DFT results

Ba(OH)Br (Pnma), N on O's site | DD-RSH-CAM | (+3/+2) CTL above the VBM 0.73 eV | (+3/+2) CTL below the CBM 6.81 eV | (+2/+1) CTL above the VBM 2.73 eV | (+2/+1) CTL below the CBM 4.81 eV | (+1/0) CTL above the VBM 3.63 eV | (+1/0) CTL below the CBM 3.91 eV
LiHo3Ge2O8F2 (C2/c), F_O defect, on the 8f position with (x, y, z) = (0.23, 0.41, 0.67) | r²SCAN with HSE06 band edges (remark: 4f levels left out) | (+1/−1) CTL above the VBM 4.33 eV | (+1/−1) CTL below the CBM 1.85 eV